First-principles data

When K2AcSbTe4 (P2/m) is calculated with r²SCAN+rVV10, the electron effective mass along b is 0.14 m_0, the effective mass of electrons at an angle of 8° to the normal of the (100) plane is 0.46 m_0 and the me* (8° from [001]) is 0.59 m_0.